Q: What does r2SCAN+rVV10 give for intermetallic BaGa in #166?
A: The R(450 nm) is 44 %, the R(550 nm) is 44 %, the R(633 nm) is 49 % and the R(650 nm) is 49 %.

Q: What does r2SCAN meta-GGA give for NiIrCuGa in F-43m?
A: The R(450 nm) is 54 %, the R(550 nm) is 52 %, the R(633 nm) is 57 % and the R(650 nm) is 58 %.

Task: estimate the r2SCAN meta-GGA result for intermetallic Zr2NbSn in #123.
Answer: R(450 nm) 53 %, R(550 nm) 55 %, R(633 nm) 56 % and R(650 nm) 56 %

Q: What does r2SCAN meta-GGA give for intermetallic Mg4NiIn in #15?
A: The R(450 nm) is 73 %, the R(550 nm) is 71 %, the R(633 nm) is 70 % and the R(650 nm) is 71 %.

Q: What does r2SCAN meta-GGA give for ordered Zr0.5Ti0.5Zn in #123?
A: The R(450 nm) is 53 %, the R(550 nm) is 54 %, the R(633 nm) is 57 % and the R(650 nm) is 57 %.

Q: What does r2SCAN meta-GGA give for intermetallic PtZn2Ga in #194?
A: The R(450 nm) is 53 %, the R(550 nm) is 48 %, the R(633 nm) is 51 % and the R(650 nm) is 50 %.

Task: estimate the r2SCAN meta-GGA result for TaMo3 in Imma.
Answer: R(450 nm) 58 %, R(550 nm) 58 %, R(633 nm) 60 % and R(650 nm) 61 %

Task: estimate the r2SCAN+rVV10 result for intermetallic BaIn3Bi4 in #12.
Answer: R(450 nm) 64 %, R(550 nm) 65 %, R(633 nm) 67 % and R(650 nm) 67 %

Q: What does r2SCAN meta-GGA give for SrLaCuGe3 (strontium lanthanum copper germanide) in #69?
A: The R(450 nm) is 46 %, the R(550 nm) is 47 %, the R(633 nm) is 44 % and the R(650 nm) is 43 %.

Task: estimate the r2SCAN+rVV10 result for Cs3PdAu2Br9 (cesium palladium gold bromide) in #164.
Answer: R(450 nm) 14 %, R(550 nm) 11 %, R(633 nm) 32 % and R(650 nm) 37 %

Q: What does r2SCAN meta-GGA give for intermetallic Pt4AgBi in #216?
A: The R(450 nm) is 54 %, the R(550 nm) is 63 %, the R(633 nm) is 65 % and the R(650 nm) is 65 %.

Task: estimate the r2SCAN meta-GGA result for intermetallic BaIr2 in #191.
Answer: R(450 nm) 45 %, R(550 nm) 47 %, R(633 nm) 43 % and R(650 nm) 42 %